{"formula": "NaLiZn2P2", "sg": "Pmc21", "xc": "r2SCAN+rVV10", "calculated density [g cm⁻³]": 3.87, "atomisation energy per atom [eV per atom]": 2.72}
{"formula": "Na2KBN2", "sg": "I4/mmm", "xc": "derived from HSE06 and from r2SCAN's bands fitted to HSE06's (with spin-orbit coupling)", "calculated electronic band gap E_g with SOC included [eV]": 3.05}
{"formula": "Cs2SiSb2", "sg": "Ibam", "xc": "DFT (r2SCAN)", "calculated density [g cm⁻³]": 4.09, "ΔE vs. competing phases [meV per atom]": 33, "atomisation energy per atom [eV per atom]": 2.69}
{"formula": "Ir2HgO4", "sg": "Fd-3m", "xc": "hybrid DFT (HSE06)", "calculated energy gap [eV]": 0.70}